First-principles data

Task: estimate the r2SCAN result for Mg5Zr2Rh3 (P4/mmm).
Answer: magnetic moment 0.00 μB per formula unit

Q: What does r2SCAN give for Fe₂S₄V (P-1)?
A: The magnetic moment is 0.00 μB per formula unit.

Task: estimate the r2SCAN result for Co₃Fe₃Mn₂ (Pmm2) (remark: another spin order may be lower).
Answer: magnetic moment 18.81 μB per formula unit

Q: What does r2SCANh give for NbO₄₈Sb₃₁ (P1) (remark: the magnetic order is undecided)?
A: The magnetic moment is 2.00 μB per formula unit.

Q: What does r2SCAN give for MoNiSi (Pnma)?
A: The magnetic moment is 0.00 μB per formula unit.

Task: estimate the r2SCAN+U+rVV10 result for AgBr₆K₂Mo (R-3m).
Answer: magnetic moment 0.00 μB per formula unit

Q: What does PBEsol give for Fe₃Ge₂ (P-6m2)?
A: The magnetic moment is 5.29 μB per formula unit.

Q: What does r2SCAN give for NaTl₄ (Immm)?
A: The magnetic moment is 0.00 μB per formula unit.

Task: estimate the r2SCAN+rVV10 result for Sc2GaAl5 (P4/mmm).
Answer: magnetic moment 0.00 μB per formula unit

Q: What does r2SCAN give for AlB₄Li (P6/mmm)?
A: The magnetic moment is 0.00 μB per formula unit.

Q: What does r2SCAN+U give for Mn2TiV3(PO4)6 (P1)?
A: The magnetic moment is 0.00 μB per formula unit.

Q: What does PBE give for B₃CrMo₃ (Cmcm)?
A: The magnetic moment is 0.00 μB per formula unit.

Task: estimate the r2SCAN result for FeNi₂ (P2/m).
Answer: magnetic moment 4.25 μB per formula unit

Task: estimate the r2SCAN result for As₂I₂K₄O₇ (C2).
Answer: magnetic moment 0.00 μB per formula unit

Task: estimate the PW91 result for Co₃Pd (P4/mmm) (remark: another spin order may be lower).
Answer: magnetic moment 5.36 μB per formula unit

Q: What does r2SCAN give for vanadium(II) oxide (VO) (Pmmn)?
A: The magnetic moment is 0.00 μB per formula unit.

Q: What does r2SCAN+rVV10 give for Li2CuBr2Cl (Cmc21)?
A: The magnetic moment is 0.00 μB per formula unit.

Q: What does r2SCAN give for Al₂N₂Sc₃ (R-3m)?
A: The magnetic moment is 0.00 μB per formula unit.

Q: What does r2SCAN give for Heusler Pd2MnAl (Fm-3m) (remark: the magnetic order is undecided)?
A: The magnetic moment is 4.37 μB per formula unit.

Q: What does r2SCAN give for bismuth orthoniobate (BiNbO₄) (Cc)?
A: The magnetic moment is 0.00 μB per formula unit.

Task: estimate the r2SCAN result for BCo₂Pt₆ (Fm-3m).
Answer: magnetic moment 0.00 μB per formula unit

Q: What does r2SCAN+rVV10 give for Sc4Si3 (I-43d)?
A: The magnetic moment is 0.00 μB per formula unit.

Task: estimate the r2SCAN+rVV10 result for AlO₆Ta₂ (P4₂/mnm).
Answer: magnetic moment 0.00 μB per formula unit

Q: What does r2SCAN give for CrIr3 (Pm-3m)?
A: The magnetic moment is 1.33 μB per formula unit.

Q: What does r2SCAN give for Ba₂CsLiNb₂O₁₀Ti (C2/m)?
A: The magnetic moment is 0.00 μB per formula unit.

Q: What does HSE06 give for CoPd₅ (Amm2) (remark: another spin order may be lower)?
A: The magnetic moment is 3.82 μB per formula unit.

Q: What does r2SCAN give for MoNi₄Pt₃ (I4/mmm)?
A: The magnetic moment is 0.00 μB per formula unit.

Task: estimate the r2SCAN+SOC result for BFO (BiFeO₃) (Pm) (remark: not the ground state).
Answer: magnetic moment 5.00 μB per formula unit

Task: estimate the r2SCAN result for Mn₃ScSi (P4/nmm).
Answer: magnetic moment 0.00 μB per formula unit

Q: What does r2SCAN+rVV10 give for GaMn₂Nb (Fm-3m)?
A: The magnetic moment is 5.5 μB per formula unit.

Task: estimate the HSE06 result for strontium gadolinium tantalate (Sr₂GdTaO₆) (I4/m).
Answer: magnetic moment 7.0 μB per formula unit

Task: estimate the r2SCANh result for Lu7YTa8O32 (C2).
Answer: magnetic moment 0.00 μB per formula unit